{"compound": "BaAu2(SO4)4", "space_group": "C2/m", "system": "temperature: 300 K", "method": "r²SCAN", "isochoric volumetric heat capacity [MJ/(m³ K)]": 1.63}